{"compound": "SiGe5N8", "space_group": "Pm, monoclinic", "system": "+5.4% shear strain between [001] and [010]", "method": "MACE-MPA-0 (machine-learned potential)", "energy relative to the unstrained cell [meV/atom]": 7.513, "shear stress [GPa]": 3.579}
{"compound": "Fe4CoAl5", "space_group": "P4/mmm, tetragonal", "system": "no spin", "method": "r2SCAN", "density [g/cm³]": 6.08, "cohesive energy [eV/atom]": 4.30, "states at Fermi level [per eV per atom]": 1.157}
{"compound": "SrCaAg", "space_group": "I4mm, tetragonal", "method": "r2SCAN", "reflectance (450 nm) [%]": 47, "reflectance (550 nm) [%]": 72, "reflectance (633 nm) [%]": 77, "reflectance (650 nm) [%]": 77}
{"compound": "Ti2RhAl", "space_group": "I4/mmm, tetragonal", "method": "r2SCAN", "volume [Å³ per atom]": 15.3}
{"compound": "Rh3InSnSe2", "space_group": "R-3m, rhombohedral", "method": "HSE06 + SOC", "undoped Seebeck coefficient (300 K) [μV/K]": -19, "undoped Seebeck coefficient (600 K) [μV/K]": -25, "undoped Seebeck coefficient (900 K) [μV/K]": -20}
{"compound": "In4S3Se3", "space_group": "Cm", "system": "neutral In vacancy (site 4 of 4), 30-atom cell, from the pure elements", "method": "LDA", "remark": "doubtful: it includes the strain energy of another functional's geometry", "defect formation energy [eV]": 3.58}
{"compound": "TaRhGa", "space_group": "P-62m, hexagonal", "method": "r2SCAN", "nearest neighbours (Rh–Ga) [Å]": 2.62, "nearest neighbours (Ta–Rh) [Å]": 2.71}
{"compound": "film of P6_3/mmc SrIn2P2(0001) on F-43m GaAs(111)A, lattice match 2", "method": "r2SCAN+rVV10 with HSE06 band edges", "valence offset (film less substrate) [eV]": 0.336, "conduction offset (film less substrate) [eV]": 0.0326}
{"compound": "TiNi3", "space_group": "Fm-3m, cubic", "method": "AM05+SOC", "density of states within about 0.2 eV of the Fermi level [states/eV per atom]": 0.855}
{"compound": "La3Ir2B2N3", "space_group": "I4/mmm, tetragonal", "method": "r2SCAN", "bulk modulus [GPa]": 175}
{"compound": "Sr11LaFe6Mo6O36", "space_group": "P1, triclinic", "method": "r2SCAN+U", "energy of formation [eV per atom]": -2.58}
{"compound": "Tl2ZnGeCl6", "space_group": "R-3, rhombohedral", "method": "r2SCAN+rVV10 shifted to the HSE06 gap", "refractive index at 589 nm (across c)": 2.27, "refractive index at 589 nm (along c)": 2.24}
{"compound": "Mg4RhPd2Au(11-20) slab", "space_group": "R-3m, rhombohedral", "system": "6.7 Å film", "method": "HSE06", "remark": "doubtful: it includes the strain energy of another functional's geometry", "surface energy [J/m²]": 1.16}
{"compound": "CoO2", "space_group": "C2/m, monoclinic", "method": "HSE06", "calculated band gap [eV]": 2.14}
{"compound": "CaSc2TiO6", "space_group": "R3, rhombohedral", "system": "at 300 K", "method": "r2SCAN", "cubic forces at classical thermal displacements percent of harmonic": 14, "four phonon percent of heat carrying phonons scattering": 4, "tunnelling percent of conductivity": 8}
{"compound": "ScIn2AlN4", "space_group": "I4/mmm, tetragonal", "method": "r2SCAN", "volume [Å³ per atom]": 11.4}
{"compound": "RbK2TlF6", "space_group": "P21/c", "method": "r2SCAN", "electrons per atom (filled shells, Rb 4p)": 6.0, "band centre from the valence band top (filled shells, Rb 4p) [eV]": -6.96, "electrons per atom (filled shells, K 3p)": 6.0, "band centre from the valence band top (filled shells, K 3p) [eV]": -9.72, "electrons per atom (filled shells, Tl 6s)": 0.6, "band centre from the valence band top (filled shells, Tl 6s) [eV]": -4.05}
{"compound": "PaZrN3", "space_group": "C2/m, monoclinic", "method": "r2SCAN + SOC", "valence spin splitting [meV]": 0.00, "valence spin splitting coefficient α [eV Å]": 0.00, "conduction spin splitting [meV]": 0.00, "conduction spin splitting coefficient α [eV Å]": 0.00}
{"compound": "LiGaSeS", "space_group": "I2_12_12_1, orthorhombic", "system": "-1.5% biaxial strain in the (001) plane", "method": "r2SCAN", "remark": "doubtful: two programs disagree under PBEsol", "shortest distance from S to its first shell of neighbours [Å]": 2.294}
{"compound": "KMgSb", "space_group": "P4/nmm", "method": "r2SCAN", "bulk modulus [GPa]": 25}
{"compound": "SrZrSO6", "space_group": "P312, trigonal", "method": "DD-r2SCANH", "calculated smallest direct gap [eV]": 5.447}
{"compound": "SmMn6Sn4Ge2", "space_group": "P6/mmm, hexagonal", "method": "r2SCAN", "shear modulus [GPa]": 54, "Young's modulus [GPa]": 127}
{"compound": "CsRbMgCdSb2", "space_group": "Pmm2, orthorhombic", "system": "1 + 1 superlattice", "method": "HSE06", "bulk modulus [GPa]": 18}
{"compound": "CaSnS3", "space_group": "R-3, rhombohedral", "system": "at 600 K", "method": "r2SCAN", "lattice thermal conductivity (a) [W/(m K)]": 2.0, "lattice thermal conductivity (b) [W/(m K)]": 2.0, "lattice thermal conductivity (c) [W/(m K)]": 1.8}
{"compound": "ZnTiN2", "space_group": "Pna2_1, orthorhombic", "method": "r2SCAN", "remark": "signs depend on the cell's orientation", "Pockels coefficient (r33) [pm/V]": 4.79, "Pockels coefficient (r23) [pm/V]": -3.54, "Pockels coefficient (r42) [pm/V]": -2.79, "Pockels coefficient (r51) [pm/V]": -2.72, "Pockels coefficient (r13) [pm/V]": -2.53}
{"compound": "Ti3VIn2", "space_group": "P-3m1, trigonal", "method": "r2SCAN", "bulk modulus [GPa]": 98}
{"compound": "Na4LiI5", "space_group": "Immm, orthorhombic", "method": "DD-RSH-CAM", "calculated smallest direct gap [eV]": 5.972}
{"compound": "Ga2AlPAs2", "space_group": "P3m1", "method": "GW (G0W0@r2SCAN)", "calculated band gap [eV]": 1.94}
{"compound": "In3GaS4", "space_group": "Pm, monoclinic", "method": "HSE12s", "calculated widest gap near the Fermi level [eV]": 1.925, "calculated gap between filled and empty levels [eV]": 1.925}
{"compound": "BaSrHfSnO6", "space_group": "F-43m", "method": "r2SCAN", "gap slope with pressure [meV/GPa]": 73.9, "calculated gap slope with log volume [eV]": -12.5, "calculated least direct gap slope with log volume [eV]": -12.5, "hydrostatic bulk modulus [GPa]": 169}
{"compound": "Fr2MnBr4", "space_group": "P2_1/m, monoclinic", "method": "r2SCAN+U+rVV10", "electron density of states mass [m_e]": 0.35, "effective density of conduction states at 300 K [per cm³]": 5.2e+18, "distance to the next conduction band of its spin [eV]": 0.42, "hole mass [m_e]": 4.1, "hole density of states mass [m_e]": 5.3, "effective density of valence states at 300 K [per cm³]": 3.1e+20}
{"compound": "La3CoAlS7", "space_group": "P6_3, hexagonal", "method": "r2SCAN", "quadrupole coupling size (Co) [MHz]": 110, "highest NQR line (Co) [MHz]": 23.6, "field gradient Vzz (Al) [×10²¹ V/m²]": -0.36, "field gradient's asymmetry (Al)": 0.00, "quadrupole coupling size (Al) [MHz]": 1.26, "highest NQR line (Al) [MHz]": 0.379}